Calculated properties

Cr4Al8Si3 (P-1) by DFT (r2SCAN) => formation energy -0.1 eV per atom
MnMoO4 (I4_1md) by r²SCAN+U => formation energy -2.0 eV per atom; vs experiment: MnMoO4 (C2/m): formation enthalpy -284.8 kcal/mol (298 K, solution calorimetry)
CdTe2 (Pa-3) by DFT (r2SCAN) => formation energy -0.3 eV per atom
MgCdZnO3 (P21/m) by DFT (r2SCAN) => formation energy -1.9 eV per atom